Calculated properties

## ordered Mg0.25Cd0.5Zn0.25Se (space group R3m)
LDA results
unit cell volume (hexagonal axes): 609.6 Å³
number of atoms in the cell: 24

## ScMgSe2 (space group P-3m1)
r²SCAN results
volume of the unit cell (Z = 3): 245.3 Å³

## Au3Ag2Ba (space group Cmcm)
r²SCAN results
unit cell volume: 569.8 Å³
number of formula units Z: 4

## RbHfAsS (space group P4/nmm)
r²SCAN results
cell volume: 249.4 Å³
number of formula units Z: 2

## HgTe (space group F-43m)
SCAN results
unit cell volume: 273.3 Å³
number of atoms in the cell: 8

## Al4Ga2ZnY (space group P4/mmm)
SCAN+rVV10 results
unit cell volume (8 atoms): 146.1 Å³
volume per atom: 18.26 Å³

## Bi2BeCs4 (space group R-3m)
r²SCAN+SOC results
volume of the conventional unit cell (hexagonal axes, 21 atoms): 1115 Å³

## Zn2PBr (space group P3m1)
PBEsol+D3(BJ) results
volume of the unit cell (Z = 1): 89.86 Å³

## ordered Hf0.25Zr0.75S2 (space group P-4m2)
GGA-PBE results
volume of the conventional unit cell: 248.7 Å³
number of atoms in the cell: 12

## Lu2CrAlO6 (space group P4/mmm)
HSE results
remark: not the ground state
unit-cell volume: 102.5 Å³
number of formula units Z: 1

## Ga2Y6O (space group Fm-3m)
TM results
cell volume V: 843.8 Å³
number of atoms in the cell: 36

## Cs4BS2I3 (space group P-62m)
r²SCAN results
unit-cell volume (Z = 3): 1439 Å³